compound; symmetry; system; functional; remark; result
tetragonal Co₂ErB₂; No. 139; -; r2SCAN; -; high-energy cut-off of the phonon spectrum 79 meV
monoclinic Ga₂Ba₂Ge₂As; No. 12; -; r2SCAN; -; "mean Bader effective charge QB of Ba 1.28 e; mean Bader effective charge QB of Ga 0.05 e; mean Bader effective charge QB of Ge -0.62 e; mean Bader effective charge QB of As -1.41 e"
rhombohedral Cu₃Sc₂Mg₂; No. 166; -; r2SCAN; -; average volume per atom 17.7 A^3/atom
rhombohedral PuO; No. 166; neutral vacant O site, calculated in a cell of 28 atoms; PBEsol; -; "average outward displacement of the defect's nearest neighbors 0.026 Å; largest atomic shift in the host crystal 0.026 Å"
trigonal BiBa₃Sb₂O₉; No. 164; -; r2SCAN; -; DOS at the Fermi level (SOC included) 0.21 per eV per atom
cubic MnCo₈S₈; No. 225; -; HSE06; -; calculated lowest direct bandgap 0.87 eV
HfNiRuZn; Pmmm; -; r2SCAN; -; "elastic modulus c44 108 GPa; elastic modulus c55 110 GPa; elastic modulus c66 89.7 GPa"
orthorhombic SnMn₂S₄(010); No. 65; Mn₂S₂ termination above SnS₂ and, on the other side, SnS₂ termination above Mn₂S₂; r2SCAN; -; "average surface energy 0.42 J/m^2; mean direction-averaged surface stress (tensile positive) 1.2 N/m"
tetragonal GaZnV; No. 129; -; r2SCAN; -; "mean Bader basin volume V_Bader of V 12.7 Å3; mean Bader basin volume V_Bader of Zn 14.8 Å3; mean Bader basin volume V_Bader of Ga 16.5 Å3"
trigonal Ti₃O; No. 163; -; r2SCAN; -; "Ti 3d partial density of states at the Fermi level per eV per Ti atom 0.65; O 2p partial density of states at the Fermi level per eV per O atom 0.019"
Ta2WS4Se2; P3m1; -; HSE06+D3(BJ); -; formation energy -1.05 eV/atom
BaSr5S6; C2/m; at 300 K; r2SCAN+rVV10; -; "50% quantile of the κL-weighted phonon frequency distribution 48 cm⁻¹; 90% quantile of the κL-weighted phonon frequency distribution 128 cm⁻¹"
trigonal BiZrHfAs; No. 164; -; r2SCAN; -; "electric field gradient (EFG) Vzz at hafnium nuclei -5.60 ×10²¹ V/m²; η of the EFG at Hf 0.00; magnitude of the Hf quadrupole coupling constant 457 MHz; max. NQR freq. (Hf) 97.9 MHz; electric field gradient (EFG) Vzz at zirconium nuclei -1.57 ×10²¹ V/m²; η of the EFG at Zr 0.00"
Na3ScTi2Se6; C2/m; -; r2SCAN; -; calculated Eg 0.37 eV
monoclinic GaMgAgSe₃; No. 8; -; r2SCAN + SOC; The undoped crystal's own electrons and holes change the coefficient by 10 μV/K or more up to 10¹⁹ per cm³ at 900 K, and the second set's often at heavier doping and lower temperature too. Those values hang on the gap, and on giving electrons and holes the same relaxation time. r2SCAN usually makes a gap too narrow. HSE06 gives these bands a gap of 1.30 eV; "thermopower of the undoped material at 600 K assuming DOS-proportional scattering -627 uV/K; thermopower of the undoped material at 900 K assuming DOS-proportional scattering -412 uV/K"
monoclinic Y₂NBr₂Cl; No. 12; -; r2SCAN+rVV10 shifted to the HSE06 gap; -; "n(589 nm) at 18° from the a axis 2.09; b-axis refractive index at 589 nm 2.13; principal index of refraction at λ = 589 nm with vibration direction 47° from c 2.15"